r2SCAN gives LiMg$_2$Pt [Fm$\bar{3}$m] a cell volume V (Z = 4) of 259.8 Å³.
PET-OMAD-S (machine-learned potential) gives La4NiO8 [Cmmm] a cell volume (Z = 2) of 356.4 Å³.
LDA predicts that Ge$_2$Sb$_2$S$_5$ [P$\bar{3}$m1] has a unit cell volume (Z = 1) of 187.8 Å³.
HISS predicts that LaYO$_3$ [C2/m] has a volume of the conventional unit cell (20 atoms) of 298.4 Å³ and a volume per atom of 14.92 Å³.
r2SCAN+D3(BJ) predicts that Y$_2$Rh$_2$In [Immm] has a unit cell volume of 209.4 Å³, a number of formula units Z of 2 and a volume per atom of 20.94 Å³.
r2SCAN+rVV10 predicts that HfTe [P4/nmm] has a volume of the unit cell of 98.96 Å³ and a number of formula units Z of 2.
PBEsol predicts that BaPbF2Br2 [P4mm] has a volume of the unit cell (Z = 1) of 137.7 Å³.
Stillinger-Weber (force field) gives Cd$_4$SeTe$_3$ [P3m1] a volume of the conventional unit cell of 258.6 Å³ and a number of formula units Z of 1.